[r2SCAN] MgPt3B (space group R-3m): formation energy relative to the convex hull = 24 meV/atom, atomisation energy per atom = 5.60 eV atom⁻¹, DOS at EF = 0.19 per eV per atom, Sommerfeld constant without mass enhancement = 2.20 mJ/(mol K²), ρ = 14.08 g/cm3, E_form (SOC) = -0.575 eV atom⁻¹
[r2SCAN] Mn2Pd6Au (space group Fmmm): formation energy relative to the convex hull = 14 meV/atom, atomisation energy per atom = 4.17 eV atom⁻¹, DOS at EF = 0.51 per eV per atom, Sommerfeld constant without mass enhancement = 10.80 mJ/(mol K²), ρ = 11.52 g/cm3, E_form (SOC) = -0.338 eV atom⁻¹
[r2SCAN] TaVMn2Fe2Ge2 (space group P-4m2): formation energy relative to the convex hull = 141 meV/atom, atomisation energy per atom = 4.63 eV atom⁻¹, DOS at EF = 0.56 per eV per atom, Sommerfeld constant without mass enhancement = 10.56 mJ/(mol K²), ρ = 9.05 g/cm3, E_form (SOC) = -0.110 eV atom⁻¹
[r2SCAN] Tl3RuBr2F6 (space group C2/m): formation energy relative to the convex hull = 77 meV/atom, atomisation energy per atom = 3.37 eV atom⁻¹, DOS at EF = 0.20 per eV per atom, Sommerfeld constant without mass enhancement = 5.6 mJ/(mol K²), ρ = 5.51 g/cm3, E_form (SOC) = -1.619 eV atom⁻¹
[r2SCAN] ZnCa2Si (space group P2_1/m): formation energy relative to the convex hull = 27 meV/atom, atomisation energy per atom = 3.03 eV atom⁻¹, DOS at EF = 0.12 per eV per atom, Sommerfeld constant without mass enhancement = 1.12 mJ/(mol K²), ρ = 2.92 g/cm3
[r2SCAN+U] SrLa3Mn4O12 (space group Im-3m): formation energy relative to the convex hull = 16 meV/atom, DOS at EF = 0.08 per eV per atom, Sommerfeld constant without mass enhancement = 3.6 mJ/(mol K²), ρ = 6.49 g/cm3
[r2SCAN] Ga2Ni3Hf (space group P6_3/mmc): formation energy relative to the convex hull = 9 meV/atom, atomisation energy per atom = 4.87 eV atom⁻¹, DOS at EF = 0.64 per eV per atom, Sommerfeld constant without mass enhancement = 9.06 mJ/(mol K²), ρ = 10.23 g/cm3, E_form (SOC) = -0.533 eV atom⁻¹
[r2SCAN+rVV10] C16H4AgCl4N8 (space group I4_1/a): formation energy relative to the convex hull = 403 meV/atom, atomisation energy per atom = 5.25 eV atom⁻¹, DOS at EF = 0.14 per eV per atom, Sommerfeld constant without mass enhancement = 11.2 mJ/(mol K²), ρ = 2.07 g/cm3
[r2SCAN] LaPt3In3 (space group P63/m): formation energy relative to the convex hull = 92 meV/atom, atomisation energy per atom = 4.78 eV atom⁻¹, DOS at EF = 0.50 per eV per atom, Sommerfeld constant without mass enhancement = 8.19 mJ/(mol K²), ρ = 10.98 g/cm3, E_form (SOC) = -0.728 eV atom⁻¹
[r2SCAN] HfRhPdAu (space group Pmmm): formation energy relative to the convex hull = 0.0 meV/atom, atomisation energy per atom = 5.62 eV atom⁻¹, DOS at EF = 0.13 per eV per atom, Sommerfeld constant without mass enhancement = 1.20 mJ/(mol K²), ρ = 15.1 g/cm3, E_form (SOC) = -0.804 eV atom⁻¹
[r2SCAN] Mn2ZnGa2 (space group C2/m): formation energy relative to the convex hull = 145 meV/atom, atomisation energy per atom = 2.77 eV atom⁻¹, DOS at EF = 0.44 per eV per atom, Sommerfeld constant without mass enhancement = 5.15 mJ/(mol K²), ρ = 6.70 g/cm3
[r2SCAN] Zn6ZrHf2 (space group P6/mmm): formation energy relative to the convex hull = 14 meV/atom, atomisation energy per atom = 3.33 eV atom⁻¹, DOS at EF = 0.61 per eV per atom, Sommerfeld constant without mass enhancement = 12.96 mJ/(mol K²), ρ = 9.30 g/cm3, E_form (SOC) = -0.302 eV atom⁻¹
[r2SCAN] AlCo3Mn5Nb3 (space group P3m1): formation energy relative to the convex hull = 151 meV/atom, atomisation energy per atom = 4.53 eV atom⁻¹, DOS at EF = 0.70 per eV per atom, Sommerfeld constant without mass enhancement = 19.7 mJ/(mol K²), ρ = 7.91 g/cm3
[r2SCAN] Zr8Hf (space group P6/mmm): formation energy relative to the convex hull = 0.0 meV/atom, atomisation energy per atom = 5.77 eV atom⁻¹, DOS at EF = 0.78 per eV per atom, Sommerfeld constant without mass enhancement = 16.56 mJ/(mol K²), ρ = 7.29 g/cm3, E_form (SOC) = -0.010 eV atom⁻¹
[r2SCAN+rVV10] BiSn4 (space group R-3m): formation energy relative to the convex hull = 208 meV/atom, atomisation energy per atom = 3.07 eV atom⁻¹, DOS at EF = 0.54 per eV per atom, Sommerfeld constant without mass enhancement = 6.40 mJ/(mol K²), ρ = 8.17 g/cm3, E_form (SOC) = 0.213 eV atom⁻¹
[r2SCAN] GaRuEu (space group P4/nmm): formation energy relative to the convex hull = 0.0 meV/atom, atomisation energy per atom = 4.19 eV atom⁻¹, DOS at EF = 1.11 per eV per atom, Sommerfeld constant without mass enhancement = 7.83 mJ/(mol K²), ρ = 8.09 g/cm3